Compound & Space group & Theory & Result \\
\hline
TaV6Mo2 & C2/m & r2SCAN & unit-cell volume 258.3 Å³; number of atoms in the cell 18; volume per atom 14.35 Å³ \\
bismuth(III) telluride & R-3m & GFN1-xTB (tight binding) & conventional cell volume (hexagonal axes, Z = 3) 453.4 Å³ \\
intermetallic Rh2ZnPdBi8 & Fmmm & r2SCAN+D3(BJ)-ATM & cell volume V (Z = 4) 1233 Å³; volume per atom 25.69 Å³ \\
NbMoW4CN5 & Pm & r2SCAN & unit cell volume (12 atoms) 123.7 Å³ \\
intermetallic Ti3Pt2NiGa3 & P-62m & r2SCAN & unit cell volume (Z = 1) 133.2 Å³ \\
intermetallic Ru5Mo3 & R32 & PBEsol & unit cell volume (hexagonal axes) 344.5 Å³; number of atoms in the cell 24 \\
intermetallic Ho2Ir2Al & Immm & r2SCAN & unit cell volume 197.8 Å³; number of atoms in the cell 10 \\
tausonite (strontium titanium oxide) & - & MACE-MPA-0 (machine-learned potential) & unit cell volume 61.32 Å³; number of atoms in the cell 5 \\